## orthorhombic CsAgUTe3 (#63)
r²SCAN+rVV10 results
m*_h,∥c: 1.8 m₀
hole effective mass along the a axis: 8.4 m₀
hole effective mass along [010]: 36 m₀

## tetragonal MoGa2Al (#139)
GGA-PBEsol results
electronic DOS in a window of about ±0.2 eV centered on the Fermi energy: 0.860 states/eV per atom
average v_F: 3.018 10⁵ m/s
direction-averaged ω_p: 4.412 eV
Drude ħω_p (ab-plane component): 3.901 eV
bare c-axis plasma frequency ω_p,c: 5.288 eV
directionally averaged resistivity–mean free path product: 10.23 10⁻¹⁶ Ω m²

## Zr15.2La7.6Si6.9Hf4.8O65.4 glass
r²SCAN+rVV10 results
remark: a learned potential made the glass
Cahill–Pohl κ_min at 300 K: 0.91 W/mK
Cahill-Pohl minimum thermal conductivity at high temperature: 1.0 W/mK
longitudinal sound speed c_L: 5.07 km s⁻¹
transverse sound velocity v_t: 2.59 km s⁻¹

## cubic LiNbRhIn (#216)
r²SCAN results
net magnetic moment μ: 0.00 μ_B/atom

## rhombohedral CuInO2(11-20) with a 1T-PdTe2(0001) overlayer
r²SCAN+rVV10 results
remark: this method failed a lab check: work of separation
work of separation: 0.81 J/m^2

## Ca4BiPO (I4mm)
r²SCAN results
frequency of the most intense Raman mode: 145 1/cm
percent area of the most intense Raman band: 32
scattering efficiency of the strongest Raman-active phonon: 210 ×10⁻⁹ per cm per sr
sum of the scattering efficiencies of all Raman lines: 670 ×10⁻⁹ per cm per sr
mean ε_∞: 7.47

## rhombohedral RbMg2Cd2As3 (#166)
r²SCAN+rVV10 results
magnitude of the Mg quadrupole coupling constant: 7.44 MHz
highest-frequency Mg NQR line: 2.23 MHz
electric field gradient V_zz at Cd: 18.0 ×10²¹ V/m²
η_Q(Cd): 0.00

## orthorhombic C3N (#65)
r²SCAN+rVV10 results
α_s (opaque sample): 81 %
luminous transmittance T_lum for a 10 nm thin film: 74 %
width of the hyperbolic region: 0.00 eV
average imaginary part of the interband relative permittivity (800–2500 nm): 5.4

## tetragonal Ca2Pt4Si3Sb (#115)
r²SCAN results
compression modulus: 127 GPa

## Hf2Zr3C2N3 (R3m), P substituting for C (next to 3 Hf and 3 Zr), 1 in 8
HSE results
electronic DOS in a window of about ±0.4 eV centered on the Fermi energy: 0.203 states/eV per atom

## monoclinic Sr2In3Sn (#8)
r²SCAN results
Drude plasma energy ħΩ_p: 3.06 eV
rms electron group velocity at E_F: 5.34 ×10⁵ m/s
ρ_0 × λ: 29.9 ×10⁻¹⁶ Ω m²
ħω_p,min: 2.39 eV
Drude plasma energy (maximum over directions): 3.59 eV
ρλ product along the best axis: 23.4 ×10⁻¹⁶ Ω m²

## tetragonal SrAg2GaS4 (#121), (100) facet, t_film = 16.8 Å
r²SCAN+D3(BJ) results
remark: doubtful: it includes the strain energy of another functional's geometry
surface energy γ: 0.63 J/m^2